Simulation summary

| compound | symmetry | case | functional | remark | formation energy for EF in the middle of the band gap [eV] |
|---|---|---|---|---|---|
| InSb2S4Cl | C2/m, no. 12 | substitutional F impurity at the S site (FS), Wyckoff position 4i (0.29, 0, 0.65), at the chemical potential limit that most favours the defect | r²SCAN+rVV10 with HSE06 band edges | - | 0.15 |
| KNa2BO3 | Pmmn | Be on B's site, in the growth that favours it most | r²SCAN with HSE06 band edges | further charges may be stable | 0.04 |
| Ca2HfZrO6 | P21/c, no. 14 | O vacancy (VO), lattice site 4e (0.35, 0.04, 0.25), growth environment where the defect forms most readily | r²SCAN with HSE06 band edges | further charges may be stable | -0.77 |
| GeSb2Te4 | R3m, no. 160 | Sb vacancy (VSb), under growth conditions most conducive to the defect, on the 3a site at (0, 0, 0.24) | r²SCAN+rVV10 with HSE06 band edges | Its formation energy is below zero at every Fermi level, so either the crystal takes up this defect in bulk, or a competing phase that would limit it isn't listed | -1.30 |
| Rb4Mg3H10 | Cmce, no. 64 | substitutional Al impurity at the Mg site (AlMg), 4a site (0, 0, 0), in equilibrium with the host's decomposition products | r²SCAN with HSE06 band edges | further charges may be stable | -0.06 |
| InAsS3 | Pnma | S on In's site, in the growth that favours it most | r²SCAN+rVV10 with HSE06 band edges | further charges may be stable | 0.77 |
| Ge(SO3)2 | P21/c, no. 14 | substitutional Cl impurity at the O site (ClO), lattice site 4e (0.3, 0.72, 0.59), growth environment where the defect forms most readily | r²SCAN with HSE06 band edges | - | 2.51 |
| Rb2Cd(SeO3)2 | R-3m, no. 166 | Rb vacancy (VRb), in the growth environment that most promotes this defect | r²SCAN with HSE06 band edges | further charges may be stable | -0.38 |
| HfI4 | C2/c | interstitial H, in the growth that favours it most | r²SCAN+rVV10 with HSE06 band edges | - | 1.79 |
| Mg2ZnO3 | Cmc21, no. 36 | substitutional N impurity at the O site (NO), under growth conditions most conducive to the defect, on the 4a site at (0, 0.33, 0.89) | r²SCAN with HSE06 band edges | - | 3.01 |
| Mg2B2O5 | P-1, no. 2 | O self-interstitial (O(i)), in the growth environment that most promotes this defect | r²SCAN with HSE06 band edges | - | 0.78 |
| orthorhombic BaCu2Se2 | - | substitutional Ni impurity at the Cu site (NiCu), Wyckoff 4c, x = 0.08, y = 0.25, z = 0.46, in the chemical potential limit that most favors the defect | r²SCAN with HSE06 band edges | - | 0.74 |
| zinc blende AlAs | - | substitutional Se impurity at the As site (SeAs), in the growth environment that most promotes this defect | r²SCAN with HSE06 band edges | further charges may be stable | 0.08 |
| Zn2Ge2As3P | C2, no. 5 | substitutional C impurity at the P site (CP), in the growth environment that most promotes this defect | r²SCAN with HSE06 band edges | - | 1.75 |
| AgMg2InSe4 | Cm, no. 8 | Mg-on-In antisite defect (MgIn), in the growth environment that most promotes this defect | r²SCAN+rVV10 with HSE06 band edges | further charges may be stable | 0.29 |
| In3GaN4 | Cm | Mg on Ga's site, in equilibrium with the phases into which the crystal would decompose | r²SCAN with HSE06 band edges | - | 0.84 |
| hexagonal Y2O2S | P-3m1, no. 164 | H interstitial (H(i)), in the growth environment that most promotes this defect | r²SCAN with HSE06 band edges | further charges may be stable | 1.63 |
| Pb2ZrTiO6 | R3m, no. 160 | H interstitial (H(i)), in the growth environment that most promotes this defect | r²SCAN with HSE06 band edges | - | 0.76 |
| Mg2GeO4 | Imma, no. 74 | substitutional Al impurity at the Ge site (AlGe), in the growth environment that most promotes this defect | r²SCAN with HSE06 band edges | further charges may be stable | 0.76 |
| kesterite Ag2ZnSnTe4 | - | Ag vacancy (VAg), under growth conditions most conducive to the defect, on the 2a site at (0, 0, 0) | r²SCAN+rVV10 with HSE06 band edges | - | 0.15 |
| DyPdBi | F-43m | N on Bi's site, in the growth that favours it most | r²SCAN with HSE06 band edges | - | 4.32 |
| rhombohedral LaGaO3 | R-3c, no. 167 | substitutional F impurity at the O site (FO), in the growth environment that most promotes this defect | r²SCAN with HSE06 band edges | - | 0.18 |
| Li2MgSi | P-43m, no. 215 | Mg-on-Li antisite defect (MgLi), 3d site at (0.5, 0, 0), at the chemical potential limit giving the lowest defect formation energy | r²SCAN with HSE06 band edges | - | 0.26 |
| Tb3Cu3Sb4 | I-43d, no. 220 | substitutional vanadium impurity at the Cu site, in the growth environment that most promotes this defect | r²SCAN with HSE06 band edges | further charges may be stable | 2.19 |